DFT results

Compound; Symmetry; Case; Method; Remark; Result; experimental value
Rb2MgU2Te6; C2/m, #12; -; r²SCAN+rVV10; -; computed band gap 0.06 eV; -
Pb3Hg3S2Se4; Cm; -; r²SCANh; -; computed smallest direct gap 1.298 eV; -
Mn2Pd9Tl(113) surface; P4/mmm, #123; slab: large; DFT-r2SCAN; -; "adsorption energy of O by r2SCAN 0.69 eV; adsorption energy of CO by r2SCAN -1.95 eV; adsorption energy of O less that of CO by r2SCAN 2.64 eV"; -
BiCrS2; R-3m, #166; -; DFT-r2SCAN; -; "field gradient Vzz (Bi) 69.2 ×10²¹ V/m²; field gradient's asymmetry (Bi) 0.00; quadrupole coupling size (Bi) 706 MHz; highest NQR line (Bi) 118 MHz; field gradient Vzz (Cr) 1.16 ×10²¹ V/m²; field gradient's asymmetry (Cr) 0.00"; -
α-Sr3(PO4)2(01-15) surface; R-3m, #166; O-terminated, with 2 O beneath, from the bulk band edges; DFT-HSE06; -; surface ionization energy 7.87 eV; -
ZrSiO4; I41/amd; temperature: 300, grain: 20; Boltzmann equation in PBEsol; -; "mean lattice thermal conductivity at 300 K by the Boltzmann equation in PBEsol 20.55 W/(m K); lattice thermal conductivity in its worst direction at 300 K by the Boltzmann equation in PBEsol 19.23 W/(m K); ratio of the best direction's lattice thermal conductivity to the worst's at 300 K by the Boltzmann equation in PBEsol 1.20; mean width of the phonons, as a share of their frequency, at 300 K by the Boltzmann equation in PBEsol 0.94 %; share of the lattice thermal conductivity that is tunnelling between modes at 300 K by the Boltzmann equation in PBEsol 2.09 %; mean lattice thermal conductivity in grains of 20 nm at 300 K by the Boltzmann equation in PBEsol 7.19 W/(m K)"; thermal conductivity 6.1 W/(m K) (zircon, ceramic)
CrSnTe3; P2_1/m, #11; -; r²SCAN+rVV10; -; states at Fermi level with spin-orbit coupling 0.38 per eV per atom; -
GaAlTeO6; P42nm; -; DFT-r2SCAN; -; "mean phonon frequency (Ga) 241 cm-1; mean phonon frequency (Al) 406 cm-1; mean phonon frequency (Te) 271 cm-1; mean phonon frequency (O) 513 cm-1"; -
TaCu2Au3; P4/mmm; -; DFT-r2SCAN; -; volume 15.4 Å³/atom; -
Ga2AlB2N5; R3m, #160; -; DFT-HSE06; -; electron effective mass 0.41 m_e; -
ZnInGa5; P4/mmm; -; DFT-r2SCAN; -; "reflectance (450 nm) 89 %; reflectance (550 nm) 89 %; reflectance (633 nm) 88 %; reflectance (650 nm) 88 %"; -
Hf2AlN(10-11) surface; R-3m, #166; terminated by a half-occupied layer of Al, with Hf beneath; DFT-r2SCAN; -; surface energy 1.97 J/m2; -
Li2Se2O7; Pnma, #62; -; DFT-r2SCAN; -; "electron mass (along a) 0.68 m_e; electron mass (along c) 0.81 m_e; electron mass (along b) 1.0 m_e"; -
K2GeSe3; P-1, #2; Al-on-Ge substitution; r²SCAN+rVV10 with HSE06 band edges; further charges may be stable; "unpaired electrons (charge 0) 1; unpaired electrons (charge -1) 0.00"; -
Y5Si4; Pnma, #62; -; DFT-r2SCAN; -; "magnetisation 0.13 T; spin polarisation at Fermi level 8 %"; -
Ta2Ag2Al2C; R-3m, #166; -; DFT-r2SCAN; -; volume 15.5 Å³/atom; -